Within hybrid DFT (HSE06), KCrH4 (P-1) is found to have a calculated E_g (direct) of 4.33 eV.
SrRuOsO6 (P312) was studied in hybrid DFT (HSE06), where its calculated E_g (direct) equals 1.47 eV.